Calculations on FeCo2MnNi4 (P-4m2) with PET-OMat-S (machine-learned potential) yield a ΔH_f of -0.1 eV per atom. Calculations on C15 CaPd2 (Fd-3m) with DFT-PBEsol yield an incompressibility of 109 GPa.